Computed values

We ran rigid-ion Morse (force field) on tetragonal zirconia (ZrO2) (P4_2/nmc, tetragonal) (remark: doubtful) and found that its cell volume V (6 atoms) is 66.03 Å³ and its volume per atom is 11.00 Å³.

We ran r2SCAN on rhombohedral potassium hexafluoroantimonate (KSbF6) (R-3, rhombohedral) (remark: doubtful: two programs disagree under PBEsol) and found that its cell volume V (hexagonal axes, 24 atoms) is 357.4 Å³ and its volume per atom is 14.89 Å³.